With r2SCAN-L, we obtain for Hg$_{2}$Be$_{2}$S$_{3}$Te [#99] (remark: doubtful: it includes the strain energy of another functional's geometry) a formation energy of -0.22 eV per atom.
Calculations on the V$_{\mathrm{Al}}$-Sc$_{\mathrm{Al}}$ complex in wurtzite AlN with DFT-r2SCAN (remark: Sc_Al–v_Al can rearrange into a lower defect) yield a transition level above valence band (+1/0) of 0.26 eV, a transition level above valence band (0/-1) of 1.29 eV, a transition level above valence band (-1/-2) of 1.96 eV and a transition level above valence band (-2/-3) of 2.27 eV.
Calculations on P42/mnm TiO2(100) on C2/m Ga2O3(100) with r2SCAN+rVV10 with HSE06 band edges yield a valence offset (film less substrate) of 0.264 eV and a conduction offset (film less substrate) of -0.529 eV.
With r2SCAN+rVV10, we obtain for amorphous Si35N33H21C11 at 2.278 g/cm³ (remark: a learned potential made the glass) a pressure of -3.2 GPa.
With AM05, we obtain for Mg$_{2}$HfZrN$_{4}$ [#10] ((010) plane strained biaxially by +1.2%) a calculated band gap of 1.01 eV.
Calculations on the point defect Au$_{\mathrm{i}}$ in perovskite YGaO$_{3}$ with r2SCAN, against HSE06's band edges yield a defect's donor level, below the conduction-band bottom of 1.22 eV, a defect's acceptor level, above the valence-band top of 4.59 eV and a defect's deepest level, from the nearer band edge of 1.98 eV.
With r2SCAN + SOC, we obtain for p-type carriers in CaPd$_{2}$F$_{6}$ [#15] (remark: The undoped crystal's own electrons and holes change the coefficient by 10 μV/K or more up to 10¹⁹ per cm³ at 900 K, and the second set's often at heavier doping and lower temperature too. Those values hang on the gap, and on giving electrons and holes the same relaxation time. r2SCAN usually makes a gap too narrow. HSE06 gives these bands a gap of 2.71 eV) a Seebeck coefficient at 600 K (doping 1e+18 per cm³) of 723 μV/K, a Seebeck coefficient at 600 K (doping 1e+19 per cm³) of 531 μV/K, a Seebeck coefficient at 600 K (doping 1e+20 per cm³) of 332 μV/K and a Seebeck coefficient at 600 K (doping 1e+21 per cm³) of 135 μV/K.
Calculations on KInBrCl [#99] with r2SCAN+rVV10 yield a formation energy of -1.46 eV per atom.
Calculations on MgZnTe2 [I-42d] with DFT-r2SCAN yield a r2SCAN gap without the coupling of 2.48 eV.
With r2SCAN+rVV10, we obtain for Pmn21 Cu2HgSiS4(110) on Pna21 ZnGeN2(100) a work of separation of 0.99 J/m², a shortest distance across of 1.72 Å and an interface dipole of 0.15 eV.
Calculations on HfSnCl$_{6}$ [#163] with DFT-HSE06 yield a calculated layer band gap of 4.34 eV.
Calculations on tungsten disulfide monolayer in contact with 1T-TaS$_{2}$ with r2SCAN+rVV10 yield a unrelaxed work of separation of 0.307 J/m², a spacing of 3.27 Å and a work function of the contact of 5.20 eV.